## Fe4Co3Ni (Im-3m)
EAM (force field) results
cell volume V: 182.5 Å³
number of atoms in the cell: 16
volume per atom: 11.41 Å³